First-principles data

compound, space group, method, result
Rb2KEuF6, P21/c, r²SCAN, size of the K NMR quadrupolar coupling C_Q 0.936 MHz; K NQR frequency ν_NQR (highest line) 0.478 MHz
double perovskite Gd2MgTiO6, -, r²SCAN, size of the Mg NMR quadrupolar coupling C_Q 1.42 MHz; Mg NQR frequency ν_NQR (highest line) 0.397 MHz; EFG tensor eigenvalue V_zz for Ti 1.20 ×10²¹ V/m²; η_Q(Ti) 0.91; size of the Ti NMR quadrupolar coupling C_Q 7.15 MHz; Ti NQR frequency ν_NQR (highest line) 1.40 MHz
Rb3Ta2NCl10, I4/mmm, r2SCAN+rVV10, size of the N NMR quadrupolar coupling C_Q 2.13 MHz; N NQR frequency ν_NQR (highest line) 1.59 MHz
IrCu2Zn2, C2/c, r²SCAN, size of the Zn NMR quadrupolar coupling C_Q 14.3 MHz; Zn NQR frequency ν_NQR (highest line) 3.82 MHz
2H-LiNbSe2, P63/mmc, r²SCAN, size of the Nb NMR quadrupolar coupling C_Q 25.7 MHz; Nb NQR frequency ν_NQR (highest line) 4.29 MHz; EFG tensor eigenvalue V_zz for Se -3.96 ×10²¹ V/m²; η_Q(Se) 0.00
LaCoN3, C2/m, r²SCAN, size of the Co NMR quadrupolar coupling C_Q 29.5 MHz; Co NQR frequency ν_NQR (highest line) 6.31 MHz
MgMoNi6, P4/mmm, r²SCAN, size of the Mo NMR quadrupolar coupling C_Q 1.08 MHz; Mo NQR frequency ν_NQR (highest line) 0.325 MHz
ordered ZnIn0.5Al0.5, R-3m, r²SCAN, size of the In NMR quadrupolar coupling C_Q 168 MHz; In NQR frequency ν_NQR (highest line) 28.1 MHz; EFG tensor eigenvalue V_zz for Al -2.17 ×10²¹ V/m²; η_Q(Al) 0.00; size of the Al NMR quadrupolar coupling C_Q 7.69 MHz; Al NQR frequency ν_NQR (highest line) 2.31 MHz